Computed values

MgHf₂Pd₃ (P4/mmm, #123) | DFT-r2SCAN | density of states at the Fermi level 0.66 per eV per atom
BiIn₂SbO₈ (Cmmm, #65) | DFT-r2SCAN | root-mean-square displacement of bismuth atoms along a at 298 K 0.054 Å | r.m.s. amplitude of vibration of bismuth parallel to the b axis at 298 K 0.074 Å | root-mean-square displacement of bismuth along the c axis at 298 K 0.051 Å | root-mean-square displacement of indium atoms along a at 298 K 0.068 Å | r.m.s. amplitude of vibration of indium parallel to the b axis at 298 K 0.070 Å | root-mean-square displacement of indium along the c axis at 298 K 0.055 Å
BaPbZnO₂Br₂ (Cm, #8) | DFT-PBEsol | lowest zone-centre optic mode frequency (negative when imaginary) 54.48 cm⁻¹ | average electronic part of the relative permittivity 4.814 | zero-frequency electronic refractive index (directional average) 2.194
Li₂Mn₃CrO₈ (C2/m, #12) | r2SCAN+U | electron effective mass 0.94 mₑ
Mg2ZnTeO6 (R3) | DFT-r2SCAN | wavenumber of the most intense Raman band 706 cm⁻¹ | area fraction of the most intense Raman line in per cent 68 | Raman scattering efficiency of the most intense mode 410 ×10⁻⁹ per cm per sr | Raman efficiency summed over all modes 600 ×10⁻⁹ per cm per sr | ⟨ε_∞⟩ 3.60
ZrCrCo (Amm2) | DFT-r2SCAN | volume scaling exponent of the magnetic moment 2.70 | bulk modulus of elasticity 105 GPa
NaLa₂PtO₆ (P2₁/c, #14) | DFT-HSE06 | largest sphere-integrated Pt moment magnitude 0.38 μ_B | largest sphere-integrated O moment magnitude 0.11 μ_B
Mn₂Fe₅ (P-1, #2) | DFT-r2SCAN | bulk elastic modulus 122 GPa
LiAlP₂S₆ (C2/c, #15) | DFT-r2SCAN | explicit (electron-phonon) part of the temperature derivative of the energy gap at 300 K -0.63 meV/K | electron-phonon zero-point renormalization of the band gap (fixed lattice) -246 meV | electron-phonon renormalization of the band gap at 300 K (fixed lattice) -351 meV
BaPdGe₃ (I4mm, #107), (100) surface, d_slab = 6.8 Å | DFT-HSE06 | workfunction 3.64 eV
BaAgBiS₃ (P2₁/m, #11) | r2SCAN+rVV10 | specific heat c_v at 298 K 0.260 J/g·K
Nb₈PdGe₂Sb₄ (I-42m, #121) | DFT-r2SCAN | L* (CIELAB colour) 77 | redness (a*) 2 | CIELAB b* 3 | C* 4